Simulation summary

Crystal  Space group  Theory  Result
MgCoNi  Imma, no. 74  r2SCAN  unit cell volume (12 atoms) 157.8 Å³
CdO  F-43m  vdW-DF  unit cell volume 142.4 Å³; number of atoms in the cell 8
LiInF4  Pbcn, no. 60  HSE06  unit cell volume (Z = 4) 282.5 Å³; volume per atom 11.77 Å³
BAlAsSb  R3m, no. 160  PET-OMat-S (machine-learned potential)  unit cell volume (hexagonal axes) 253.9 Å³; number of atoms in the cell 12
Zr4Mo5Fe3  C2/m  PET-OMat-S (machine-learned potential)  unit cell volume 401.2 Å³; number of atoms in the cell 24; volume per atom 16.72 Å³
CaCl2-type calcium dibromide  -  vdW-DF-cx  unit cell volume 193.5 Å³; number of formula units Z 2
Hf3Sn  P63/mmc  HSEsol  unit cell volume (8 atoms) 168.3 Å³; volume per atom 21.04 Å³
Nb3MnP4  P63/mmc, no. 194  r2SCAN+rVV10  unit cell volume 249.3 Å³; number of formula units Z 2
KCrIBr2  P4/mbm, no. 127  r2SCAN+rVV10  unit cell volume (10 atoms) 297.4 Å³; volume per atom 29.74 Å³
Sr2Fe2F10·H2O  Cmce, no. 64  r2SCAN+U  unit cell volume (136 atoms) 1678 Å³
La4O4Se3  Amm2  PBE  unit cell volume 469.9 Å³; number of atoms in the cell 22; volume per atom 21.36 Å³
Ti2IrAl5  C2/m, no. 12  r2SCAN+D3(BJ)-ATM  unit cell volume 242.1 Å³; number of formula units Z 2; volume per atom 15.13 Å³